Calculated properties

| Crystal | Symmetry | Theory | Result |
|---|---|---|---|
| trigonal ZrNi2P2 | No. 164 | r2SCAN | resistivity times mean free path along worst axis 15.1 ×10⁻¹⁶ Ω m² |
| monoclinic Ba6As3IBr2 | No. 12 | r²SCAN+rVV10 | mean Bader charge (Ba) 1.36 e; mean Bader charge (As) -1.87 e; mean Bader charge (I) -0.82 e; mean Bader charge (Br) -0.86 e |
| monoclinic Ca3NiCu3 | No. 12 | r2SCAN | mean Bader basin volume (Ca) 15.5 Å³; mean Bader basin volume (Ni) 21.2 Å³; mean Bader basin volume (Cu) 26.6 Å³ |
| rhombohedral MgHfO3 | No. 161 | PET-OMAD-S (machine-learned potential) | elastic constant C44 98.72 GPa; Poisson's ratio (Hill average) 0.265; longitudinal speed of sound in a polycrystal 6.205 km/s; transverse speed of sound in a polycrystal 3.510 km/s; elastic Debye temperature 518.4 K |